{"formula": "FeHfGe", "sg": "P6̄2m", "xc": "DFT-r2SCAN", "shear modulus [GPa]": 84.8, "modulus of elasticity [GPa]": 213, "Poisson's ratio ν": 0.26, "calculated density [g/cm³]": 10.9, "B [GPa]": 145, "universal elastic anisotropy index": 0.73}
{"formula": "LiZnPO4", "sg": "Pna21", "xc": "DFT-r2SCAN", "energy above hull (E_hull) [meV atom⁻¹]": 0.0, "atomisation energy per atom [eV atom⁻¹]": 4.87, "calculated density [g/cm³]": 3.37}